Calculated properties

compound; space group; functional; result
Ga₅AlN₆; P3m1, #156; DFT-PBEsol; "unit cell volume 134.7 Å³; number of atoms in the cell 12"
BeAg₂SnTe₃Se; P1, #1; DFT-r2SCAN; cell volume (8 atoms) 230.5 Å³